Calculated properties

| formula | symmetry | system | theory | remark | γ_surf [J/m²] |
|---|---|---|---|---|---|
| trigonal Mg2CaAsSb (11-20) surface | P3m1, no. 156 | film thickness 9.0 Å | LDA | doubtful: it includes the strain energy of another functional's geometry | 0.81 |
| tetragonal U3Si2C2 (101) surface | I4/mmm, no. 139 | terminated by a half layer of U, with U and C beneath | r²SCAN | - | 1.99 |
| CaMoN3 | C2/m | (100) surface | r²SCAN | may be polar | 0.91 |
| HgCdTe2 | Pnma | (100) surface | r2SCAN+rVV10 | - | 0.20 |
| rhombohedral AlNi3O6 (0001) surface | R3, no. 146 | - | r²SCAN | - | 1.28 |
| Ti2Pd2In | P4/mbm | (100) surface, 7.4 Å film | LDA | doubtful: it includes the strain energy of another functional's geometry | 2.14 |
| tetragonal Zr3Ba8Sb4O24 (102) surface | I4/mmm, no. 139 | - | r²SCAN | - | 1.44 |
| monoclinic AsSe2 (001) surface | C2, no. 5 | - | r2SCAN+rVV10 | - | 0.17 |
| orthorhombic Ga5Fe12V6Ge (011) surface | Pmmm, no. 47 | - | r²SCAN | - | 2.21 |
| monoclinic Sc3Cu2AgSe6 (11-6) surface | P2/m, no. 10 | - | r²SCAN | - | 0.40 |
| tetragonal Ni4RbAs3 (102) surface | P4/mmm, no. 123 | ISPIN = 1 | r2SCAN+rVV10 | - | 0.73 |
| tetragonal Al2Zn2Ba (112) surface | I4/mmm, no. 139 | Zn-terminated, with BaAl2 beneath | r²SCAN | - | 0.76 |
| CaTaO2N | Pmc21 | (010) surface, ending in 2 O over O | r²SCAN | - | 1.28 |
| hexagonal vanadium diboride (10-11) surface | - | - | r²SCAN | - | 2.15 |
| rhombohedral Ti5Si (11-20) surface | R32, no. 155 | - | r²SCAN | - | 2.14 |
| rhombohedral Cr3InMn2Se8 (01-15) surface | R-3m, no. 166 | - | r²SCAN | may be polar | 0.59 |